DFT results

| crystal | symmetry | functional | result |
|---|---|---|---|
| Co2CuAl2 | P3m1 | DFT-PBEsol | unit cell volume (Z = 1) 64.23 Å³ |
| Br5Cs2NbO | I4mm | DFT (r2SCAN) | unit cell volume (Z = 2) 630.7 Å³ |
| Ge3Mo2Si3Ti | C2 | PET-OMAD-S (machine-learned potential) | unit-cell volume (Z = 2) 255.2 Å³ |
| Hf2Rh5PtB | Cm | DFT (r2SCAN) | cell volume V 260.5 Å³; number of formula units Z 2 |
| SrV3In5 | Ibca | DFT (r2SCAN) | conventional cell volume (Z = 16) 3293 Å³ |
| HgInPd10Se2 | I4/mmm | DFT-PBEsol | cell volume V (Z = 2) 451.4 Å³ |
| Ag4O9Y4 | R3m | DFT (r2SCAN) | volume of the conventional unit cell (hexagonal axes) 782.3 Å³; number of atoms in the cell 51; volume per atom 15.34 Å³ |
| KPO2F2 (potassium difluorophosphate) | Pnma | DFT (r2SCAN) | unit cell volume (24 atoms) 370.1 Å³ |